Calculated properties

Fe1 Ge1 O1 S1 [Pca2_1, orthorhombic] / r2SCAN / net magnetic moment μ 0.00 Bohr magnetons per atom
Heusler LiPd2Ge / BLYP / a 6.208 Å; vs observed: a = 6.01 Å (Heusler (L2_1A type), X-ray diffraction)
La(SeO3)F [P21/c] / r2SCAN / incompressibility 63 GPa
Pd1 Pt1 Si1 [P4/nmm, tetragonal], periodic 1/1 multilayer / PET-OMat-S (machine-learned potential) / formation enthalpy -0.69 eV atom⁻¹
H1 K1 O1 (11-2) surface [P2_1/c, monoclinic], H termination above O, from the bulk band edges / HSE06 / surface electron affinity (EA) -0.40 eV
Au7 Sn3 Y3 [P6_3/m, hexagonal] / r2SCAN / rigidity modulus 24.4 GPa / Young modulus 67.5 GPa / Poisson ratio 0.38 / mass per unit volume 12 g/cm^3 / hydrostatic bulk modulus 94.0 GPa / A_U 0.48
Ca3 Li2 N6 [Pmma, orthorhombic] / r2SCAN (remark: metallic, and in good metals electrons carry most of the heat) / Pugh's ductility index (B/G) 1.73 / longitudinal sound velocity v_L 6.95 km s⁻¹ / transverse sound velocity 3.97 km s⁻¹ / mean sound velocity v_m 4.41 km s⁻¹ / T_Debye 568 K / minimum lattice thermal conductivity κ_min 1.6 W m⁻¹ K⁻¹
Ba1 Na2 S2 [P-3m1, trigonal] / r²SCAN+rVV10 shifted to the HSE06 gap / static refractive index n(0) 1.97 / high-frequency dielectric constant 3.88 / optical constant n at 589 nm 2.05 / zero-frequency electronic birefringence Δn(0) 0.011 / birefringence Δn at 589 nm 0.016 / ν_d 17
Co7 Fe1 [Fmmm, orthorhombic] / r2SCAN / formation enthalpy -0.01 eV atom⁻¹
Mg1 Mn2 O12 V4 [C2, monoclinic] / r²SCAN+U / AFM–PM transition temperature T_N 56 K / T_MF 106 K / asymptotic Curie temperature 20 K / width of the magnon spectrum 61 meV / maximum magnon propagation speed 2.5 km s⁻¹ / velocity of the slowest spin waves 1.8 km s⁻¹
RuAsSe [P21], F on Se's site, site 2a at 0.35 0.88 0.88 / HSE06 / E(0/+) - E_VBM 0.77 eV / E_CBM - E(0/+) 0.92 eV / E(−/0) - E_VBM 1.00 eV / E_CBM - E(−/0) 0.69 eV
alpha-Sb2Te3 / r²SCANh / c33 18.1 GPa / c44 6.9 GPa / c66 25.9 GPa
P42/mnm MgSb2O6(100) on I4/mmm Ba2SnO4(001) / r²SCAN+rVV10 with HSE06 band edges / valence-band edge of MgSb2O6 above that of Ba2SnO4 -2.65 eV / conduction-band edge of MgSb2O6 above that of Ba2SnO4 -3.80 eV
BaCaF4 [P4/mmm] / r2SCAN / avg. Bader charge (Ba) 1.70 e / avg. Bader charge (Ca) 1.72 e / avg. Bader charge (F) -0.85 e
Mg5 Zn1 [R32, rhombohedral], neutral Zn-site vacancy, 48-atom cell, Zn-rich growth conditions / OFR2 (remark: doubtful: it includes the strain energy of another functional's geometry) / ΔE_f 0.85 eV
N5 Sc3 Y2 [C2/m, monoclinic] / PET-MAD-S 1.6 (machine-learned potential) / min. optical phonon freq. at Γ (imag. as negative) 158.9 1/cm
As1 Ga1 Sc2 (010) surface [Cmcm, orthorhombic] / r2SCAN / surface energy γ 0.82 J/m²
K3In3SnBr8 [R-3m] / r²SCAN+rVV10 / conduction-band effective mass parallel to the ab plane 0.41 mₑ / effective mass of electrons along the crystallographic c axis 1.2 mₑ
Mg1 O10 P2 V2 [P2_1/c, monoclinic] / r²SCAN+U / energy separation to the next valence band of the same spin 0.00 eV
Mn7 N10 Sr1 [Pc, monoclinic] / r2SCAN / net magnetic moment μ 0.00 Bohr magnetons per atom
tetragonal BaWO4 (112) covered by cubic Au (111), fit 3 / r²SCAN+rVV10 with HSE06 band edges (remark: this method failed a lab check: a barrier's change between two metals on one substrate) / barrier height Φ_Bn 2.91 eV / barrier height Φ_Bp 3.30 eV
Ag4 Ba3 Cu2 [C2/m, monoclinic] / r2SCAN / number of 5p electrons per barium atom in filled states 6.0 / occupied Ba 5p band center relative to the Fermi level -14.16 eV / number of 3d electrons per copper atom in filled states 9.9 / occupied Cu 3d band center relative to the Fermi level -2.62 eV / number of 4d electrons per silver atom in filled states 9.9 / occupied Ag 4d band center relative to the Fermi level -5.09 eV
Dy1 O1 P1 Zn1 [R-3m, rhombohedral] / r²SCAN shifted to the HSE06 gap (remark: 4f levels left out) / computed blueshift of the absorption onset from the bandgap 0.76 eV / direct-transition absorption onset at α = 10 × 10⁴ cm⁻¹ 3.39 eV / α at 589 nm (direct transitions only) 0.057 per μm / maximum theoretical PV efficiency for a 0.5-micrometer-thick absorber (direct absorption only) 8.5 %
Ba2 Cd2 Sb3 [C2/m, monoclinic] / r²SCAN+rVV10 / DOS-weighted average phonon frequency ω_av 92 1/cm / first-moment Debye temperature 177 K / largest gap in the vibrational density of states (VDOS) 21 1/cm / zero-point energy 17.2 meV per atom / constant-volume specific heat capacity at 298 K 0.198 kJ/(kg K)
Ag4 Ba2 Ga3 Ge1 [P-4m2, tetragonal] / r2SCAN / incompressibility 56 GPa
LaIrPN [P4/nmm] / r2SCAN / electric field gradient V_zz at La -9.44 ×10²¹ V/m² / quadrupole asymmetry parameter for lanthanum 0.00 / magnitude of C_Q(La) 47.0 MHz / frequency of the uppermost La NQR line 10.1 MHz / electric field gradient V_zz at P 0.40 ×10²¹ V/m² / quadrupole asymmetry parameter for phosphorus 0.00
Ba2 O6 Sn1 Ta1 [P4/mmm, tetragonal], uniaxially strained by -0.75% along [110] / MACE-MPA-0 (machine-learned potential) / cell volume per atom 15.0 A^3/atom
Cu2 Ge2 La1 [I4/mmm, tetragonal] / r2SCAN / number of 5d electrons per lanthanum atom in filled states 2.3 / occupied La 5d band center relative to the Fermi level -2.70 eV / number of 4f electrons per lanthanum atom in filled states 0.2 / occupied La 4f band center relative to the Fermi level -1.93 eV / number of 3d electrons per copper atom in filled states 9.7 / occupied Cu 3d band center relative to the Fermi level -3.39 eV
Cu1 V3 [Cmmm, orthorhombic] / PBEsol (remark: without LO-TO splitting) / highest Γ-point phonon frequency 282 1/cm
CsYbCoS3 [Cmcm] / r²SCAN+rVV10 / largest sphere-integrated spin magnetic moment 2.27 Bohr magnetons / energy of the lowest competing magnetic order relative to the lowest altermagnetic order -13 meV per magnetic atom
Cl4 I2 Te1 Tl2 [I4/m, tetragonal] / r²SCAN+rVV10 / Tl RMS displacement per axis at 298 K 0.228 Å / Te RMS displacement per axis at 298 K 0.140 Å / I RMS displacement per axis at 298 K 0.169 Å / Cl RMS displacement per axis at 298 K 0.192 Å
BiSeCl [R3m] / rev-vdW-DF2 / min. optical phonon freq. at Γ (imag. as negative) 98.09 1/cm / direction-averaged lattice contribution to the thermal conductivity at room temperature 3.198 W m⁻¹ K⁻¹ / κ_L (⊥ c, 300 K) 4.312 W m⁻¹ K⁻¹ / c-axis κ_lat at room temperature 0.970 W m⁻¹ K⁻¹ / average lattice thermal conductivity of the isotopically pure crystal at room temperature 3.223 W m⁻¹ K⁻¹